Q: What does r2SCAN give for Cr3GaC [Cmcm]?
A: The cell volume (20 atoms) is 237.0 Å³.

Q: What does r2SCAN give for MnNi12Cu3 intermetallic [P4/mmm]?
A: The cell volume (Z = 1) is 173.0 Å³ and the volume per atom is 10.81 Å³.

Q: What does r2SCAN give for CeNi2B2C [I4/mmm]?
A: The cell volume is 132.9 Å³ and the number of formula units Z is 2.

Task: estimate the PBEsol result for Ge2Sn [I41/amd].
Answer: cell volume 319.9 Å³ and number of atoms in the cell 12

Task: estimate the r2SCAN result for Mg6Rh2Pd intermetallic [P-3m1].
Answer: cell volume (Z = 1) 150.5 Å³

Q: What does r2SCAN give for Ca2AlGaNb2O10 [C2]?
A: The cell volume (32 atoms) is 408.6 Å³.

Q: What does r2SCAN give for lithium niobium oxide (Li3NbO3) [C2/m]?
A: The cell volume is 269.4 Å³ and the number of formula units Z is 4.

Q: What does r2SCAN give for CsPbO(CO3) [P1]?
A: The cell volume is 237.4 Å³ and the number of formula units Z is 2.

Task: estimate the r2SCAN+rVV10 result for orthorhombic SnSe [Pnma].
Answer: cell volume 217.4 Å³ and number of atoms in the cell 8

Task: estimate the r2SCAN+rVV10 result for lanthanum yttrium scandium sulfide (LaY2ScS6) [R3].
Answer: cell volume (hexagonal axes) 750.9 Å³ and number of atoms in the cell 30

Q: What does r2SCAN+U give for AuAsO4 [C2/c]?
A: The cell volume is 368.4 Å³ and the number of atoms in the cell is 24.

Q: What does PET-OMat-S (machine-learned potential) give for Pd2Al3Sn intermetallic [Pn-3m]?
A: The cell volume is 228.2 Å³ and the number of atoms in the cell is 12.